Computed values

Q: What does DFT-r2SCAN give for HfNb2Ru5B2 (space group Cmmm)?
A: The DOS at EF with SOC is 0.23 per eV per atom and the atomization energy per atom with SOC is 6.79 eV/atom.